Calculated properties

When SrGa₂Si₂ (P3̄m1) is calculated with r²SCAN, the interband ε2 (0.5 eV) is 6.5, the interband ε2 (0.75 eV) is 2.0, the interband ε2 (1 eV) is 2.6, the interband ε2 (1.25 eV) is 11, the interband ε2 (1.5 eV) is 17 and the interband ε2 (2 eV) is 15.
We ran r²SCAN on CaCr₂As₂ (I4/mmm) and found that its interband ε2 (0.5 eV) is 26, its interband ε2 (0.75 eV) is 20, its interband ε2 (1 eV) is 14, its interband ε2 (1.25 eV) is 11, its interband ε2 (1.5 eV) is 11 and its interband ε2 (2 eV) is 9.6.
When Sr₄YTi₃O₁₂ (Im3̄m) is calculated with r²SCAN, the interband ε2 (0.5 eV) is 1.5, the interband ε2 (0.75 eV) is 0.92, the interband ε2 (1 eV) is 0.66, the interband ε2 (1.25 eV) is 0.26, the interband ε2 (1.5 eV) is 0.26 and the interband ε2 (2 eV) is 0.16.
We ran r²SCAN on Ca₂Au₃Bi (Pmm2) and found that its interband ε2 (3 eV) is 12 and its interband ε2 (5 eV) is 5.5.
When BaGaSn (P3m1) is calculated with r²SCAN, the interband ε2 (0.5 eV) is 4.0, the interband ε2 (0.75 eV) is 7.5, the interband ε2 (1 eV) is 8.1, the interband ε2 (1.25 eV) is 8.3, the interband ε2 (1.5 eV) is 15 and the interband ε2 (2 eV) is 17.
When CaAg₈Zn₂ (C2/m) is calculated with r²SCAN, the interband ε2 (3 eV) is 4.1 and the interband ε2 (5 eV) is 3.4.
When Sc₃MgN (Pm3̄m) is calculated with r²SCAN, the interband ε2 (0.5 eV) is 30, the interband ε2 (0.75 eV) is 23, the interband ε2 (1 eV) is 16, the interband ε2 (1.25 eV) is 16, the interband ε2 (1.5 eV) is 22 and the interband ε2 (2 eV) is 16.
We ran r²SCAN on Y₂MgPd₃Ge₄ (P4̄m2) and found that its interband ε2 (3 eV) is 11 and its interband ε2 (5 eV) is 8.0.
When Hf₃O (P6₃22) is calculated with r²SCAN, the interband ε2 (0.5 eV) is 38, the interband ε2 (0.75 eV) is 28, the interband ε2 (1 eV) is 24, the interband ε2 (1.25 eV) is 26, the interband ε2 (1.5 eV) is 23 and the interband ε2 (2 eV) is 17.
We ran r²SCAN on Ba3Pd2Zn4 (C2/m) and found that its interband ε2 (3 eV) is 6.4 and its interband ε2 (5 eV) is 2.5.
We ran r²SCAN on LaNbIr₂Al (I4̄m2) and found that its interband ε2 (0.5 eV) is 62, its interband ε2 (0.75 eV) is 43, its interband ε2 (1 eV) is 32, its interband ε2 (1.25 eV) is 22, its interband ε2 (1.5 eV) is 19 and its interband ε2 (2 eV) is 16.
When CaY₃Pt₈ (P3m1) is calculated with r²SCAN, the interband ε2 (3 eV) is 16 and the interband ε2 (5 eV) is 6.2.
When Sc₂NiOs₃ (R3̄m) is calculated with r²SCAN, the interband ε2 (3 eV) is 19 and the interband ε2 (5 eV) is 8.7.
We ran r²SCAN on Hf₄MoGe₃ (I4/mcm) and found that its interband ε2 (0.5 eV) is 60, its interband ε2 (0.75 eV) is 45, its interband ε2 (1 eV) is 35, its interband ε2 (1.25 eV) is 30, its interband ε2 (1.5 eV) is 23 and its interband ε2 (2 eV) is 17.
When La₄PdAgAu₂ (R3̄m) is calculated with r²SCAN, the interband ε2 (3 eV) is 7.7 and the interband ε2 (5 eV) is 8.3.
We ran r²SCAN on Sc₂PtAuGe₂ (P3m1) and found that its interband ε2 (0.5 eV) is 12, its interband ε2 (0.75 eV) is 20, its interband ε2 (1 eV) is 11, its interband ε2 (1.25 eV) is 9.0, its interband ε2 (1.5 eV) is 11 and its interband ε2 (2 eV) is 22.
When V₁₅Rh (Pm3̄m) is calculated with r²SCAN, the interband ε2 (3 eV) is 25 and the interband ε2 (5 eV) is 8.2.
When Sr2Ag3Zn5 (Ibam) is calculated with r²SCAN, the interband ε2 (0.5 eV) is 113, the interband ε2 (0.75 eV) is 63, the interband ε2 (1 eV) is 42, the interband ε2 (1.25 eV) is 31, the interband ε2 (1.5 eV) is 22 and the interband ε2 (2 eV) is 11.
We ran r²SCAN on Ti₄InC₂As (P6̄m2) and found that its interband ε2 (0.5 eV) is 41, its interband ε2 (0.75 eV) is 32, its interband ε2 (1 eV) is 24, its interband ε2 (1.25 eV) is 24, its interband ε2 (1.5 eV) is 20 and its interband ε2 (2 eV) is 20.
We ran r²SCAN on Nb₅Ge (Cmmm) and found that its interband ε2 (3 eV) is 20 and its interband ε2 (5 eV) is 15.
We ran r2SCAN+rVV10 on Sr₃La₃ScTe₈ (R3̄m) and found that its interband ε2 (3 eV) is 4.8 and its interband ε2 (5 eV) is 6.8.
When CuPd₂O₄ (Fd3̄m) is calculated with r2SCAN+U, the interband ε2 (0.5 eV) is 23, the interband ε2 (0.75 eV) is 9.8, the interband ε2 (1 eV) is 2.0, the interband ε2 (1.25 eV) is 0.20, the interband ε2 (1.5 eV) is 5.9 and the interband ε2 (2 eV) is 21.
When Ti2RhAl (I4/mmm) is calculated with r²SCAN, the interband ε2 (0.5 eV) is 45, the interband ε2 (0.75 eV) is 68, the interband ε2 (1 eV) is 53, the interband ε2 (1.25 eV) is 35, the interband ε2 (1.5 eV) is 28 and the interband ε2 (2 eV) is 19.
When BaCu₃Ga (Imma) is calculated with r²SCAN, the interband ε2 (3 eV) is 7.5 and the interband ε2 (5 eV) is 5.3.